## Mn2V2O7 in P21/c
r²SCAN+U results
energy of formation: -2.32 eV per atom

## monoclinic CdAg2SiSe2S2 in Pc
DFT (r2SCAN) results
energy of formation: -0.52 eV per atom

## monoclinic NiKCs4O4 in P21/c
r²SCAN+U results
energy of formation: -1.24 eV per atom

## monoclinic Rb2Fr3IO6 in C2/m
DFT (r2SCAN) results
energy of formation: -1.23 eV per atom

## tetragonal GaCoMn in P4/mmm
DFT (r2SCAN) results
energy of formation: -0.22 eV per atom

## Zn4GaAl in Pmmm
DFT (r2SCAN) results
energy of formation: 0.05 eV per atom

## tetragonal Zn2RuSc2 in I4/mmm
DFT-PBEsol results
energy of formation: -0.42 eV per atom

## Ru2Ho2O7 pyrochlore
DFT (r2SCAN) results
energy of formation: -2.49 eV per atom